First-principles data

AsGeRu2Sr in I4mm, neutral arsenic vacancy (V_As), 25-atom supercell, elemental reference states; DFT-PBEsol; E_form 4.66 eV
AlAu6La2 in P-3m1, neutral hydrogen interstitial defect (H_i), 27-atom supercell, elemental reference states; DFT (r2SCAN); E_form 1.32 eV
ScTi5N3 in Imma, neutral N vacancy, N-rich; DFT (r2SCAN); E_form 4.76 eV
Ge6SiSn in Cm, neutral germanium vacancy (V_Ge) (site 1 of 12), 32-atom supercell, elemental reference states; DFT-PBEsol; E_form 1.85 eV
CuHf3Zn8 in Cm, neutral zinc vacancy (V_Zn) (site 1 of 4), 36-atom supercell, elemental reference states; AM05 (remark: doubtful: it includes the strain energy of another functional's geometry); E_form 1.18 eV
CaCu6Pd6 in C2/m, neutral copper vacancy (V_Cu) (site 1 of 2), 26-atom supercell, elemental reference states; SG4 (remark: doubtful: it includes the strain energy of another functional's geometry); E_form 1.51 eV
Fr2TlTaO4 in Imm2, neutral Tl-on-Ta antisite, 32-atom cell, from the pure elements; hybrid DFT (HSE06) (remark: doubtful: it includes the strain energy of another functional's geometry); E_form 12.23 eV
Ca2O4Ti in Fddd, neutral oxygen vacancy (V_O), 28-atom supercell, elemental reference states; DFT (LDA) (remark: doubtful: it includes the strain energy of another functional's geometry); E_form 6.42 eV
CrN6Ti3Zr2 in Amm2, neutral titanium vacancy (V_Ti) (site 3 of 3), 24-atom supercell, elemental reference states; MACE-MPA-0 (machine-learned potential); E_form 3.06 eV
CdO3Sr2 in Imm2, neutral cadmium vacancy (V_Cd), 30-atom supercell, elemental reference states; MACE-MPA-0 (machine-learned potential); E_form 2.58 eV
La6Ni2Pd in Immm, neutral lanthanum vacancy (V_La), 8n site at (0.31, 0.33, 0), La-rich conditions; DFT (r2SCAN); E_form 1.14 eV
Ca2MgPd2 in Immm, neutral palladium vacancy (V_Pd), Pd-rich limit; DFT (r2SCAN); E_form 1.94 eV
Zn2Ti3O8 in P4332, neutral Zn vacancy, Zn-rich; DFT (r2SCAN); E_form 6.86 eV
CaGe2O5 in P-1, neutral O vacancy, site 2i at 0.26 0.36 0.58, O-rich; DFT (r2SCAN); E_form 3.84 eV
Al5Ga2InN8 in Pmm2, neutral nitrogen vacancy (V_N) (site 2 of 6), 32-atom supercell, elemental reference states; DFT-PBEsol; E_form 4.13 eV
LiFeO3 in R-3, neutral Li-on-Fe antisite, 40-atom cell, from the pure elements; hybrid DFT (HSE06) (remark: doubtful: it includes the strain energy of another functional's geometry); E_form 6.31 eV
AlSn2Zr5 in C2/c, neutral zirconium-on-tin antisite defect (Zr_Sn), 32-atom supercell, elemental reference states; PET-OMAD-S (machine-learned potential); E_form 2.30 eV
BiNi2Y5 in Fmmm, neutral nickel self-interstitial (Ni_i), 32-atom supercell, elemental reference states; hybrid DFT (HSE06) (remark: doubtful: it includes the strain energy of another functional's geometry); E_form 0.22 eV
NbW3S6Se2 in P-6m2, neutral W interstitial, 36-atom cell, from the pure elements; DFT (LDA) (remark: doubtful: it includes the strain energy of another functional's geometry); E_form 1.39 eV
Mn4Ta2O9 in P-3c1, neutral O vacancy, site 6f at 0.28 0 0.25, O-rich; r2SCAN+U; E_form 5.81 eV
Se3TeZn4 in R3m, neutral zinc vacancy (V_Zn), under Zn-rich growth conditions, 3a site at x = 0, y = 0, z = 0; r2SCAN+rVV10; E_form 1.73 eV
Ge4Sc5 in Pnma, neutral germanium vacancy (V_Ge), 8d (0.22, 0.04, 0.03), Ge-rich chemical potentials; DFT (r2SCAN); E_form 2.26 eV
CaMg2N2 (calcium magnesium nitride) in P-3m1, neutral nitrogen vacancy (V_N), N-rich limit; DFT (r2SCAN); E_form 4.77 eV
F5Pd in C2/c, neutral palladium vacancy (V_Pd), 36-site supercell, μ_Pd at the Pd-rich limit; rVV10; E_form 6.44 eV
Ge4PdPt in R-3m, neutral germanium-on-palladium antisite defect (Ge_Pd), 24-atom supercell, elemental reference states; DFT-PBEsol; E_form 1.67 eV
CuIn4Pd2 in R-3m, neutral indium vacancy (V_In) (6-fold site), 28-atom supercell, elemental reference states; hybrid DFT (HSE06) (remark: doubtful: it includes the strain energy of another functional's geometry); E_form 1.94 eV
AlNbPd14 in P4/mmm, neutral niobium-on-palladium antisite defect (Nb_Pd) (site 5 of 5), 32-atom supercell, elemental reference states; hybrid DFT (HSE06) (remark: doubtful: it includes the strain energy of another functional's geometry); E_form -1.78 eV
BiPd5Se in P4/mmm, neutral bismuth vacancy (V_Bi), 28-atom supercell, elemental reference states; MACE-MPA-0 (machine-learned potential); E_form 1.97 eV
Y2VAsO8 in I-4m2, neutral O vacancy (next to 1 V), 36-atom cell, from the pure elements; DFT-PBEsol; E_form 5.66 eV
Mg3Pt12Sc in P4/mmm, neutral platinum vacancy (V_Pt) (site 2 of 5), 32-atom supercell, elemental reference states; hybrid DFT (HSE06) (remark: doubtful: it includes the strain energy of another functional's geometry); E_form 2.09 eV
Nb14S5 in Pnma, neutral Nb vacancy, site 4c at 0.3 0.25 0.53, Nb-rich; DFT (r2SCAN); E_form 0.53 eV
Rh5Sn7 in I4mm, neutral tin-on-rhodium antisite defect (Sn_Rh) (10-fold site), 36-site supercell, μ_Sn at the Sn-rich limit; DFT (LDA) (remark: doubtful: it includes the strain energy of another functional's geometry); E_form 0.22 eV